DFT results

CoNi in Pm-3m, No. 221 by EAM (force field) => V/N 11 Å³ per atom
BaCoNiSb2 in I-4m2, No. 119 by DFT-PBEsol => V/N 22 Å³ per atom